DFT results

Calculations on non-crystalline Nb0.61La0.17Ti0.12Si0.1O2.22 with r2SCAN+rVV10 (remark: a learned potential made the glass) yield a vibrational entropy at 300 K of 2.36 k_B per atom and a zero-point energy of 72.7 meV/atom. Calculations on ordered ZnTe0.125Se0.875 in F-43m, cubic with r²SCAN yield an isochoric heat capacity (50 K) of 17.0 J/(mol K), an isochoric heat capacity (100 K) of 33.8 J/(mol K), an isochoric heat capacity (200 K) of 44.8 J/(mol K), an isochoric heat capacity (298 K) of 47.4 J/(mol K), an isochoric heat capacity (600 K) of 49.2 J/(mol K) and an isochoric heat capacity (1000 K) of 49.6 J/(mol K). Calculations on Pt6CuAl5 in Immm with r²SCAN yield an energy above hull of 56 meV/atom, a cohesive energy of 5.60 eV/atom, a states at Fermi level of 0.26 per eV per atom, an unenhanced Sommerfeld coefficient of 7.4 mJ/(mol K²), a density of 13.37 g/cm³ and a formation energy with spin-orbit coupling of -0.908 eV/atom. Calculations on Nb6PdPt in I4/mmm with r²SCAN yield an energy above hull of 106 meV/atom, a cohesive energy of 6.28 eV/atom, a states at Fermi level of 1.01 per eV per atom, an unenhanced Sommerfeld coefficient of 19.12 mJ/(mol K²), a density of 10.31 g/cm³ and a formation energy with spin-orbit coupling of -0.232 eV/atom. Calculations on Hf2 Mo3 Si4 in P2_1/c, monoclinic with r²SCAN yield an energy above hull of 14 meV/atom, a cohesive energy of 6.03 eV/atom, a states at Fermi level of 0.58 per eV per atom, an unenhanced Sommerfeld coefficient of 12.33 mJ/(mol K²), a density of 9.08 g/cm³ and a formation energy with spin-orbit coupling of -0.669 eV/atom. With r²SCAN, we obtain for PtAg8 in I4/mmm an energy above hull of 9 meV/atom, a cohesive energy of 3.20 eV/atom, a states at Fermi level of 0.25 per eV per atom, an unenhanced Sommerfeld coefficient of 5.22 mJ/(mol K²), a density of 11.51 g/cm³ and a formation energy with spin-orbit coupling of -0.006 eV/atom. Calculations on Br3 Ru1 Y3 in P2_1/m, monoclinic with r2SCAN+rVV10 yield an energy above hull of 7 meV/atom, a cohesive energy of 4.87 eV/atom, a states at Fermi level of 0.28 per eV per atom, an unenhanced Sommerfeld coefficient of 4.62 mJ/(mol K²) and a density of 5.13 g/cm³. With r2SCAN+rVV10, we obtain for Ni1 Te1 Zn1 in R3m, rhombohedral an energy above hull of 72 meV/atom, a cohesive energy of 3.32 eV/atom, a states at Fermi level of 0.56 per eV per atom, an unenhanced Sommerfeld coefficient of 3.93 mJ/(mol K²), a density of 7.24 g/cm³ and a formation energy with spin-orbit coupling of -0.281 eV/atom. With r²SCAN, we obtain for Ge1 Ni1 in P2_13, cubic a lowest optical phonon at the zone centre (negative if imaginary) of 84.77 cm⁻¹, a mean linear thermal expansion coefficient at 300 K of 18.07 10⁻⁶/K, a mean Grüneisen parameter at 300 K of 2.599, a heat capacity at constant pressure at 300 K of 50.18 J/(mol K) and an entropy at 298.15 K of 71.48 J/(mol K). Calculations on Ti3SiC in Cmcm with r²SCAN yield an energy above hull of 8 meV/atom, a cohesive energy of 6.13 eV/atom, a states at Fermi level of 0.61 per eV per atom, an unenhanced Sommerfeld coefficient of 7.15 mJ/(mol K²) and a density of 4.51 g/cm³. With r2SCAN+rVV10, we obtain for Mg2 Sb3 Sr2 in C2/m, monoclinic a vibrational entropy (50 K) of 40.6 J/(mol K), a vibrational entropy (100 K) of 110.6 J/(mol K), a vibrational entropy (200 K) of 211.4 J/(mol K), a vibrational entropy (298 K) of 276.5 J/(mol K), a vibrational entropy (600 K) of 396.2 J/(mol K) and a vibrational entropy (1000 K) of 484.4 J/(mol K). Calculations on Ag1 S1 Y3 in Pnma, orthorhombic with r2SCAN+rVV10 yield an energy above hull of 34 meV/atom, a cohesive energy of 4.89 eV/atom, a states at Fermi level of 0.56 per eV per atom, an unenhanced Sommerfeld coefficient of 6.55 mJ/(mol K²) and a density of 5.35 g/cm³.